First-principles data

1. GaGeBr3 [Cmcm]: r2SCAN+rVV10 mean electron effective mass 0.40 m_e